Calculated properties

| formula | space group | theory | 3p orbital population per K atom (occupied states) | centroid of the occupied K 3p PDOS (E_VBM = 0) [eV] | 5s orbital population per Sn atom (occupied states) | centroid of the occupied Sn 5s PDOS (E_VBM = 0) [eV] | 5p orbital population per Sn atom (occupied states) | 5p orbital population per I atom (occupied states) |
|---|---|---|---|---|---|---|---|---|
| rhombohedral KNaSn2I6 | R3 | r²SCAN+rVV10 | 6.0 | -14.02 | 1.9 | -6.09 | 1.7 | 5.4 |